Computed values

1. MgZnO (12.5% Mg)/Mg0.25Cd0.125Zn0.625O interface (substrate: GaN(10−10)): HSE06 + spin-orbit coupling (remark: this method failed a lab check: barrier for holes) Ev(Mg0.125Zn0.875O) - Ev(Mg0.25Cd0.125Zn0.625O) 0.118 eV
2. InGaN (12.5% In)/InGaN (25% In) interface (substrate: In0.125Ga0.875N(0001)): HSE06 + spin-orbit coupling (remark: this method failed a lab check: barrier for holes) Ev(In0.125Ga0.875N) - Ev(In0.25Ga0.75N) -0.111 eV
3. GaSb/Hg0.0625Zn0.9375Se0.125Te0.875 interface (substrate: GaSb(110)): HSE06 + spin-orbit coupling Ev(GaSb) - Ev(Hg0.0625Zn0.9375Se0.125Te0.875) 0.743 eV, calculated energy gap of GaSb 0.593 eV, calculated energy gap of Hg0.0625Zn0.9375Se0.125Te0.875 1.61 eV
4. Sr0.5Ca0.5HfO3/PbHfO3 interface (substrate: Sr0.5Ca0.5HfO3(001)): a dielectric-dependent hybrid + spin-orbit coupling Ev(Sr0.5Ca0.5HfO3) - Ev(PbHfO3) -1.262 eV, calculated energy gap of Sr0.5Ca0.5HfO3 6.492 eV, calculated energy gap of PbHfO3 3.430 eV
5. In0.4375Al0.5625As0.5P0.5/InGaP (87.5% In) interface (substrate: In0.875Ga0.125P(001)): HSE06 + spin-orbit coupling Ev(In0.4375Al0.5625As0.5P0.5) - Ev(In0.875Ga0.125P) 0.000 eV, calculated energy gap of In0.4375Al0.5625As0.5P0.5 1.844 eV, calculated energy gap of In0.875Ga0.125P 1.446 eV
6. β-Ga2O3/β-AlIn0.25Ga0.75O3 interface (substrate: β-AlIn0.25Ga0.75O3(010)): a dielectric-dependent hybrid + spin-orbit coupling (remark: this method failed a lab check: barrier for holes) Ev(β-Ga2O3) - Ev(β-AlIn0.25Ga0.75O3) 0.061 eV
7. InAlP (18.75% In)/MgSSe (18.75% Se) interface (substrate: GaAs(110)): HSE06 + spin-orbit coupling Ev(In0.1875Al0.8125P) - Ev(MgS0.8125Se0.1875) 1.59 eV, calculated energy gap of In0.1875Al0.8125P 2.14 eV, calculated energy gap of MgS0.8125Se0.1875 4.12 eV
8. BiLuO3/Ba0.5Pb0.5ZrO3 on Ba0.5Pb0.5ZrO3(001): a dielectric-dependent hybrid + spin-orbit coupling Ev(BiLuO3) - Ev(Ba0.5Pb0.5ZrO3) 0.366 eV, calculated energy gap of BiLuO3 3.556 eV, calculated energy gap of Ba0.5Pb0.5ZrO3 4.388 eV
9. In0.1875Ga0.8125P0.8125Sb0.1875/Ge interface (substrate: Ge(110)): HSE06 + spin-orbit coupling Ev(In0.1875Ga0.8125P0.8125Sb0.1875) - Ev(Ge) -0.650 eV, calculated energy gap of In0.1875Ga0.8125P0.8125Sb0.1875 1.671 eV, calculated energy gap of Ge 0.716 eV
10. Ba0.5Sr0.5Zr0.5Ti0.5O3/LaScO3 interface (substrate: Ba0.5Sr0.5Zr0.5Ti0.5O3(001)): a dielectric-dependent hybrid + spin-orbit coupling Ev(Ba0.5Sr0.5Zr0.5Ti0.5O3) - Ev(LaScO3) -0.016 eV, calculated energy gap of Ba0.5Sr0.5Zr0.5Ti0.5O3 4.225 eV, calculated energy gap of LaScO3 6.168 eV
11. β-AlGaO3/β-In0.25Ga1.75O3 on β-Ga2O3(−201): a dielectric-dependent hybrid + spin-orbit coupling (remark: this method failed a lab check: barrier for holes) Ev(β-AlGaO3) - Ev(β-In0.25Ga1.75O3) -0.298 eV
12. AlSb/Hg0.1875Zn0.8125Te on AlSb(110): HSE06 + spin-orbit coupling Ev(AlSb) - Ev(Hg0.1875Zn0.8125Te) 0.211 eV, calculated energy gap of AlSb 1.543 eV, calculated energy gap of Hg0.1875Zn0.8125Te 1.444 eV
13. SrSnO3/Sr0.5Pb0.5ZrO3 interface (substrate: SrSnO3(001)): a dielectric-dependent hybrid + spin-orbit coupling Ev(SrSnO3) - Ev(Sr0.5Pb0.5ZrO3) -1.504 eV, calculated energy gap of SrSnO3 4.281 eV, calculated energy gap of Sr0.5Pb0.5ZrO3 4.153 eV
14. AgTaO3/BaTiO3 on BaTiO3(001): a dielectric-dependent hybrid + spin-orbit coupling Ev(AgTaO3) - Ev(BaTiO3) 0.299 eV, calculated energy gap of AgTaO3 3.227 eV, calculated energy gap of BaTiO3 3.187 eV
15. AlGaN (18.75% Al)/AlN interface (substrate: GaN(0001)): HSE06 + spin-orbit coupling (remark: this method failed a lab check: barrier for holes) Ev(Al0.1875Ga0.8125N) - Ev(AlN) 0.355 eV
16. PbZr0.25Sn0.75O3/LaInO3 on LaInO3(001): a dielectric-dependent hybrid + spin-orbit coupling Ev(PbZr0.25Sn0.75O3) - Ev(LaInO3) 0.454 eV, calculated energy gap of PbZr0.25Sn0.75O3 3.410 eV, calculated energy gap of LaInO3 4.780 eV